Computed values

## CrRh<sub>3</sub> intermetallic [#221]
r2SCAN meta-GGA results
400–700 nm absorption cross section per volume of a sphere in water in the small-particle limit: 10 μm²/μm³
700–1350 nm absorption cross section per volume of a sphere in water in the small-particle limit: 2.0 μm²/μm³

## Y<sub>3</sub>Ag<sub>2</sub>Ga intermetallic [#123]
HSE12s results
remark: without LO-TO splitting
highest Γ-point phonon frequency: 157 cm^-1

## copper hydride [#186]
RPBE results
formation energy from the elements: 0.19 eV per atom
expt.: formation enthalpy = 5.1 kcal/mol (298 K)

## cadmium zinc telluride (Cd<sub>3</sub>ZnTe<sub>4</sub>) [#38], uniaxial strain ε = -1.5% along [100]
bond-order (force field) results
cell volume per atom: 32.1 Å3/atom